Calculated properties

BaNd2NiO5 (space group Immm), (100) surface, ending in BaNd2NiO5 over BaNd2NiO5; r2SCAN+U (remark: 4f levels left out); bulk CBM minus lowest unoccupied surface-state energy: 0.12 eV; average surface stress (f_xx + f_yy)/2 (positive in tension): 1.4 N/m
Nb3SBr7 (space group P3m1), sheet, 3 layers; rVV10 (remark: doubtful); electron work function: 6.01 eV
NbRb2Cl3F (space group Immm, no. 71); MACE-MPA-0 (machine-learned potential); lowest q = 0 optical phonon frequency ν_opt (minus sign if imaginary): 41.65 1/cm
W2V (space group I4/mmm, no. 139); SevenNet-0 (machine-learned potential); atomic volume: 15.2 Å³ per atom
Cu2Pd3Ti4 (space group C2/m, no. 12); r2SCAN; Ti 3d projected DOS at the Fermi level (states/eV per Ti atom): 0.99; Pd 4d projected DOS at the Fermi level (states/eV per Pd atom): 0.18; Cu 3d projected DOS at the Fermi level (states/eV per Cu atom): 0.13
AuGaSe2 (space group I-42d); r2SCAN+D3(BJ)-ATM; atomic volume: 24.3 Å³ per atom
TcRb2Br4F2 (space group C2/m, no. 12); r2SCAN+rVV10; hole mass 25° off the ab-plane normal: 2.6 m₀; b-axis hole mass m_h,b: 6.4 m₀; m_h* at 6° from [10−1]: 9.9 m₀
ordered CdSe0.8S0.2 (space group P3m1, no. 156); r2SCAN+rVV10 and r2SCAN (remark: signs depend on the cell's orientation); piezoelectric charge coefficient d15: 13.2 pC/N; piezoelectric charge coefficient d22: -0.8 pC/N; piezoelectric charge coefficient d31: 4.5 pC/N; piezoelectric charge coefficient d33: -8.7 pC/N
CrTlLi2F6 (space group C2/c, no. 15); r2SCAN+U; Cr spin moment magnitude (with SOC): 2.40 μB; net μ_spin (SOC): 3.00 μB per formula unit
CeCaK2Se4 (space group P2/m, no. 10); r2SCAN+rVV10 shifted to the HSE06 gap; calculated onset energy in excess of the band gap E_g: 0.38 eV; lowest photon energy with direct absorption coefficient α_dir ≥ 10 μm⁻¹: 2.61 eV; coefficient of direct absorption for 589 nm light: 0.22 per μm; ideal solar conversion efficiency of a 0.5 micron thick PV cell without phonon-assisted absorption: 15.7 %
RbInSe2 (space group C2/c); r2SCAN+rVV10; ΔE_hull: 0.0 meV/atom; cohesive energy: 3.34 eV atom⁻¹; theoretical density: 4.49 g/cm³
LaZn3As3 (space group P63/m); r2SCAN+rVV10; ΔE_hull: 64 meV/atom; cohesive energy: 3.29 eV atom⁻¹; theoretical density: 5.43 g/cm³
Zn3Hg2CdS6 (space group P3m1, no. 156); PET-MAD-S 1.6+D3(BJ) (machine-learned potential); Hill shear modulus: 20.67 GPa; modulus of elasticity (Hill average): 56.21 GPa; elastic stiffness constant C11: 94.89 GPa; elastic stiffness constant C12: 48.43 GPa; elastic stiffness constant C13: 47.58 GPa; elastic stiffness constant C33: 127.8 GPa
CuAu-ordered Ga2SbAs (space group P-4m2), Mg on Ga's site, in the growth that favours it most; r2SCAN+rVV10 with HSE06 band edges (remark: further charges may be stable); formation energy in the -1 charge state with the Fermi level at the valence band maximum: 0.88 eV
SnFe2BiO6 (space group P1, no. 1), 119Sn Mössbauer spectroscopy; r2SCAN; Sn IS vs. CaSnO3 or SnO2: 0.32 mm/s; Sn Mössbauer ΔE_Q: -0.24 mm/s; V_zz at the Sn nucleus: 2.92 ×10²¹ V/m²; (V_xx − V_yy)/V_zz at the Sn site: 0.17
Cs2CuCl3F (space group Immm); r2SCAN+rVV10; ΔE_hull: 84 meV/atom; cohesive energy: 3.37 eV atom⁻¹; theoretical density: 3.96 g/cm³
CaPt2Au10 (space group Fmmm); r2SCAN; DOS at the Fermi level (SOC included): 0.25 per eV per atom
MgSe2O5 (space group Pbcn, no. 60), Mg_i defect; r2SCAN with HSE06 band edges (remark: further charges may be stable); zero-phonon line for electron capture in charge state +1: 2.36 eV; relaxation energy E_rel (electron capture, initial charge +1): 1.25 eV; mean phonon energy ħω for electron capture at q = +1: 56 meV; lower bound on the Huang–Rhys factor S for electron capture in charge state +1: 22.3; classical electron capture barrier for charge state +1: 0.25 eV; luminescence band maximum for radiative capture of an electron by the defect with charge +1: 1.11 eV
Mg2Sr11Si10 (space group C2/m, no. 12); r2SCAN; net magnetic moment μ: 0.04 μ_B/atom
Ti4Lu2O11 (space group C2/c, no. 15), F_O defect, site 8f at 0.13 0.2 0.95, in the growth that favours it most; r2SCAN with HSE06 band edges (remark: further charges may be stable); formation energy ΔE_f with the Fermi level at the center of the bandgap: -1.01 eV
alpha-Cu2BaS2, (111)-oriented surface; r2SCAN; surface energy γ: 0.60 J m⁻²
SnTi3O8 (space group P2, no. 3), (11-1)-oriented surface; r2SCAN; surface energy γ: 1.18 J m⁻²
InBiSe3 (space group R3m, no. 160); AMSET (on HSE06's bands); electron mobility in the photodiode: 63.6 cm2/V·s; hole drift mobility in the photodiode: 45.3 cm2/V·s
Dy3Ru2Ge3 (space group Cmcm); r2SCAN; L*: 72; a* value: 2; CIE b*: 1; CIELAB chroma: 2